Computed values

| Crystal | Space group | Method | CIELAB lightness | CIE a* | b* (CIELAB color) | CIELAB chroma C* |
|---|---|---|---|---|---|---|
| Cu4 Ga3 Sn1 Sr2 | P-4m2 | r²SCAN | 86 | 1 | 8 | 8 |
| ScRhSi | Pnma | r²SCAN | 75 | -4 | 3 | 5 |
| Ba2ScHfSe6 | Fm-3m | r²SCAN+rVV10 | 61 | 2 | -4 | 4 |
| Pd1 Sn2 Sr1 Zn1 | P4/nmm | r²SCAN | 73 | 8 | -1 | 8 |
| Ag3 Al1 Y4 | P4/mmm | r²SCAN | 76 | 0.00 | 10 | 10 |
| Al5 Fe1 Zr1 | P4/mmm | r²SCAN | 75 | -1 | 2 | 2 |
| C1 Rh3 Tm1 | Pm-3m | r²SCAN | 79 | -6 | 1 | 6 |
| Bi1 C1 Ti3 | Cmcm | r²SCAN | 73 | 2 | 2 | 3 |
| Ba1 P2 Pd4 Sn1 | P4/mmm | r²SCAN | 78 | -3 | 9 | 9 |
| Al1 Mg1 N2 Ti4 | P-6m2 | r²SCAN | 75 | -1 | 1 | 1 |
| Al7 Cu2 Y3 | R-3m | r²SCAN | 81 | 0.00 | 0.00 | 0.00 |
| Br1 Cu6 Lu1 O8 | Fm-3m | r²SCAN | 59 | 1 | -1 | 1 |